First-principles data

tetragonal Cr<sub>5</sub>P<sub>4</sub> (No. 87); r2SCAN meta-GGA; density of states within about 0.4 eV of the Fermi energy: 0.534 states/eV per atom
trigonal LiPd<sub>2</sub>Ni<sub>9</sub> (No. 164), at the lattice parameters of LiPd<sub>2</sub>Cu<sub>9</sub>; r2SCAN meta-GGA; density of states within about 0.4 eV of the Fermi energy: 0.868 states/eV per atom; spin polarization near E<sub>F</sub>: -66.42 %; largest atomic spin magnetic moment: 0.843 μB
Y6AsBi3Sb2 (C2), -1.5% uniaxial strain along [100]; vdW-DF-C09; density of states within about 0.4 eV of the Fermi energy: 0.174 states/eV per atom
rhombohedral BaPd<sub>4</sub>O<sub>8</sub> (No. 166); PBEsol+SOC (remark: doubtful: a missing or small moment may come from starting with too little spin, or none); density of states within about 0.4 eV of the Fermi energy: 0.826 states/eV per atom